YNi4As2 (P42/mnm) / r2SCAN+rVV10 / net magnetization: 0.0 μB per atom